DFT results

compound  space group  theory  unit cell volume [Å³]  number of atoms in the cell  volume per atom [Å³]
LaCoGe  P4/nmm  r2SCAN  126.8  6  21.13